At the r2SCAN level, SrWON2 (Pca21, No. 29) (600 K) shows a lattice thermal conductivity (kL) of 3.3 W/(m·K), an isotope-pure lattice thermal conductivity (LTC) of 3.3 W/(m·K), a lattice contribution to the thermal conductivity with 100 nm grains of 2.9 W/(m·K), a phonon thermal diffusivity of 1.1 mm²/s, an isochoric volumetric heat capacity of 2.93 MJ/(m³ K) and a heat-capacity-weighted anharmonic phonon linewidth as a percentage of frequency of 3.6.
At the r2SCAN level, ZnScGaO4 (Imma, No. 74) (600 K) shows a lattice thermal conductivity (kL) of 6.2 W/(m·K), an isotope-pure lattice thermal conductivity (LTC) of 6.3 W/(m·K), a lattice contribution to the thermal conductivity with 100 nm grains of 4.2 W/(m·K), a phonon thermal diffusivity of 1.8 mm²/s, an isochoric volumetric heat capacity of 3.47 MJ/(m³ K) and a heat-capacity-weighted anharmonic phonon linewidth as a percentage of frequency of 5.1.
According to r2SCAN, α-PbO2-type TiO2 (600 K) has a κph ∥ a of 4.2 W/(m·K), a κL,b of 3.1 W/(m·K) and a lattice thermal conductivity κl in the c direction of 5.0 W/(m·K).
At the r²SCAN+rVV10 level, Ge2SeS (P21/m) (at 600 K) shows a lattice thermal conductivity (kL) of 2.0 W/(m·K), an isotope-pure lattice thermal conductivity (LTC) of 2.1 W/(m·K), a lattice contribution to the thermal conductivity with 100 nm grains of 1.7 W/(m·K), a phonon thermal diffusivity of 1.1 mm²/s, an isochoric volumetric heat capacity of 1.83 MJ/(m³ K) and a heat-capacity-weighted anharmonic phonon linewidth as a percentage of frequency of 3.1.